When Ba2InPaO6 (barium indium protactinium oxide) (space group No. 225) is calculated with r2SCAN, the unit cell volume is 644.4 Å³ and the number of formula units Z is 4.

We ran r²SCAN+rVV10 on Bi2In2Se5 (space group P-3m1) and found that its unit cell volume (Z = 1) is 264.4 Å³ and its volume per atom is 29.38 Å³.

When Ga6SbBi5 (space group No. 8) is calculated with BLYP, the unit cell volume (Z = 2) is 856.5 Å³.

We ran PET-OMat-S (machine-learned potential) on Ni2CuSn intermetallic (space group No. 38) and found that its unit cell volume is 213.2 Å³, its number of atoms in the cell is 16 and its volume per atom is 13.33 Å³.

We ran r2SCAN on Ge2ZrTiO6 (space group No. 123) and found that its unit cell volume is 127.6 Å³ and its number of formula units Z is 1.

We ran r²SCAN+rVV10 on Mg5CrAs4 (magnesium chromium arsenide) (space group No. 6) and found that its unit cell volume is 205.7 Å³ and its number of atoms in the cell is 10.

We ran PBEsol on HfNb3N4 (hafnium niobium nitride) (space group No. 12) and found that its unit cell volume is 174.3 Å³, its number of formula units Z is 2 and its volume per atom is 10.89 Å³.

We ran r2SCAN on Ti4FeC5 (titanium iron carbide) (space group No. 87) and found that its unit cell volume is 196.6 Å³ and its number of atoms in the cell is 20.

When Sc4Pt2PdCu (space group R-3m) is calculated with r2SCAN, the unit cell volume (hexagonal axes) is 422.3 Å³, the number of formula units Z is 3 and the volume per atom is 17.60 Å³.

When SrPbRuFeO6 (space group F-43m) is calculated with PBE, the unit cell volume is 500.2 Å³ and the number of formula units Z is 4.

We ran r2SCAN on MgNb4Sn2Ge (magnesium niobium tin germanide) (space group No. 140) and found that its unit cell volume is 589.8 Å³ and its number of formula units Z is 4.

We ran PBEsol on Zn2Si (zinc silicide) (space group No. 225) and found that its unit cell volume (Z = 4) is 196.4 Å³.